{"compound": "GdScO3", "space_group": "P63/mmc", "method": "DFT (r2SCAN)", "conventional cell volume (Z = 2) [Å³]": 139.5}
{"compound": "manganese hafnium zirconium sulfide (Mn2Hf2ZrS8)", "space_group": "#5", "method": "DFT (PBEsol)", "volume of the conventional unit cell [Å³]": 525.4, "number of atoms in the cell": 26, "volume per atom [Å³]": 20.21}
{"compound": "KTlBr2", "space_group": "R-3m", "method": "DFT (r2SCAN)", "volume of the conventional unit cell (hexagonal axes) [Å³]": 441.5, "number of atoms in the cell": 12}
{"compound": "Hf4N3", "space_group": "R3m", "method": "DFT (r2SCAN)", "unit cell volume (hexagonal axes) [Å³]": 278.0, "number of formula units Z": 3}
{"compound": "In2B2NSb3", "space_group": "P3m1", "method": "SCAN+rVV10", "volume of the unit cell (8 atoms) [Å³]": 171.1}
{"compound": "FeOsC8O8", "space_group": "#12", "method": "rVV10", "unit cell volume (36 atoms) [Å³]": 534.8}
{"compound": "CoPtCu6", "space_group": "P-6m2", "method": "DFT (PBE)", "unit cell volume (Z = 1) [Å³]": 99.72, "volume per atom [Å³]": 12.46}
{"compound": "tantalum telluride (Ta2Te)", "space_group": "#129", "method": "r2SCAN+D4", "volume of the unit cell (6 atoms) [Å³]": 130.7}
{"compound": "CdAl2TeO6", "space_group": "#15", "method": "DFT (r2SCAN)", "cell volume V (Z = 4) [Å³]": 508.4}
{"compound": "In", "space_group": "I4/mmm", "method": "RPBE", "volume of the unit cell [Å³]": 56.68, "number of atoms in the cell": 2}
{"compound": "Y3GeTe2", "space_group": "#71", "method": "r2SCAN+rVV10", "volume of the conventional unit cell [Å³]": 335.5, "number of atoms in the cell": 12}
{"compound": "Ag4SnGe3P4H12I8Br4", "space_group": "#1", "method": "hybrid DFT (HSE06)", "unit cell volume [Å³]": 1026, "number of formula units Z": 1}
{"compound": "Hf2GeSiO8", "space_group": "#156", "method": "DFT (PBEsol)", "volume of the conventional unit cell [Å³]": 282.6, "number of atoms in the cell": 12}
{"compound": "BaB2HfO6", "space_group": "#148", "method": "DFT (PBEsol)", "conventional cell volume (hexagonal axes, 30 atoms) [Å³]": 383.9}
{"compound": "cubic HfMo2O8", "space_group": "#198", "method": "DFT (r2SCAN)", "unit-cell volume (Z = 4) [Å³]": 767.8, "volume per atom [Å³]": 17.45}
{"compound": "magnesium bismuth arsenide (Mg2Bi3As)", "space_group": "#5", "method": "PET-OMat-S (machine-learned potential)", "cell volume (12 atoms) [Å³]": 381.8}
{"compound": "thorium manganese silicide (ThMnSi)", "space_group": "#62", "method": "SCAN", "unit cell volume (Z = 4) [Å³]": 241.9}
{"compound": "ordered Cd0.5Hg0.5S", "space_group": "#160", "method": "DFT (PBEsol)", "unit cell volume (hexagonal axes) [Å³]": 301.2, "number of atoms in the cell": 12}
{"compound": "calcium copper uranium sulfide (Ca2Cu2US5)", "space_group": "#12", "method": "DFT (r2SCAN)", "cell volume (Z = 2) [Å³]": 412.8}
{"compound": "cesium lithium fluoride (Cs4Li3F7)", "space_group": "#150", "method": "DFT (LDA)", "cell volume [Å³]": 296.8, "number of formula units Z": 1}
{"compound": "indium fluoride (InF3)", "space_group": "#167", "method": "PBE+D3", "unit cell volume (hexagonal axes, 24 atoms) [Å³]": 363.1, "volume per atom [Å³]": 15.13}
{"compound": "mercury zinc manganese selenide (Hg8Zn3MnSe12)", "space_group": "#1", "method": "r2SCAN+rVV10", "unit cell volume (Z = 1) [Å³]": 642.7}
{"compound": "La-Au-Sn compound LaAu3Sn2", "space_group": "#191", "method": "DFT (r2SCAN)", "unit cell volume (Z = 1) [Å³]": 140.3}
{"compound": "HfNb2CN2", "space_group": "#12", "method": "PET-OMat-S (machine-learned potential)", "cell volume V (24 atoms) [Å³]": 275.7}